DFT results

Calculations on a HfAgZn(10-10) slab (P-62m) (13.4 Å thick film) with MACE-MPA-0 (machine-learned potential) yield a surface energy of 1.40 J/m2.